Calculations on ZnPtIrZr (I-4m2, #119) with DFT-r2SCAN yield a Fermi-level DOS including spin-orbit effects of 0.30 per eV per atom and a cohesive energy Ec including the spin-orbit interaction of 5.49 eV per atom.
With DFT-r2SCAN, we obtain for TiNb2Ir5 (Pbam) a Fermi-level DOS including spin-orbit effects of 0.53 per eV per atom and a cohesive energy Ec including the spin-orbit interaction of 6.84 eV per atom.
Calculations on Ga3Ir2Rh (P4/mmm, #123) with DFT-r2SCAN yield a Fermi-level DOS including spin-orbit effects of 0.26 per eV per atom.
With DFT-r2SCAN, we obtain for Ta3Se4 (C2/m) a Fermi-level DOS including spin-orbit effects of 0.43 per eV per atom.
Calculations on Zn3Pt2Sc2 (C2/m, #12) with DFT-r2SCAN yield a Fermi-level DOS including spin-orbit effects of 0.51 per eV per atom and a cohesive energy Ec including the spin-orbit interaction of 4.09 eV per atom.
With DFT-r2SCAN, we obtain for Bi3Pd13 (Amm2, #38) a Fermi-level DOS including spin-orbit effects of 0.44 per eV per atom.
With DFT-r2SCAN, we obtain for Pt2PdNi6Ca3 (R-3m, #166) a Fermi-level DOS including spin-orbit effects of 0.60 per eV per atom.
Calculations on IrCoZr (Imma, #74) with DFT-r2SCAN yield a Fermi-level DOS including spin-orbit effects of 0.62 per eV per atom and a cohesive energy Ec including the spin-orbit interaction of 6.13 eV per atom.
Calculations on BaAuGa3 (I4mm) with DFT-r2SCAN yield a Fermi-level DOS including spin-orbit effects of 0.40 per eV per atom.
Calculations on LaHfPd4Al2 (P-6m2) with DFT-r2SCAN yield a Fermi-level DOS including spin-orbit effects of 0.68 per eV per atom.
Calculations on Rh4PtZn2Ga (P4/mmm) with DFT-r2SCAN yield a Fermi-level DOS including spin-orbit effects of 0.89 per eV per atom.
Calculations on AuAgSr (P-6m2, #187) with DFT-r2SCAN yield a Fermi-level DOS including spin-orbit effects of 0.33 per eV per atom.
Calculations on AuSc (Pm-3m, #221) with DFT-r2SCAN yield a Fermi-level DOS including spin-orbit effects of 0.63 per eV per atom.
With r²SCAN+rVV10, we obtain for NiVTe2 (Pmna) a Fermi-level DOS including spin-orbit effects of 0.22 per eV per atom.
Calculations on AuMgCa (Pnma, #62) with DFT-r2SCAN yield a Fermi-level DOS including spin-orbit effects of 0.48 per eV per atom.
With r²SCAN+rVV10, we obtain for Bi6RhBa2 (P-3m1, #164) a Fermi-level DOS including spin-orbit effects of 0.44 per eV per atom.